First-principles data

| Compound | Symmetry | Case | Method | Result |
|---|---|---|---|---|
| orthorhombic CsScUS5 | No. 63 | - | r2SCAN+rVV10 | splitting between the top valence band and the next same-spin band 0.01 eV |
| cubic CuSc5Se8 | No. 216 | calculated at 300 K | r2SCAN meta-GGA | phonon thermal conductivity 3.6 W/m-K; phonon thermal conductivity of the isotopically pure crystal 3.6 W/m-K; lattice thermal conductivity at a crystallite size of 100 nm 2.1 W/m-K; phonon thermal diffusivity 2.2 mm²/s; volumetric heat capacity at constant volume 1.61 MJ/(m³ K); heat-capacity-weighted mean anharmonic linewidth relative to frequency (%) 1.9 |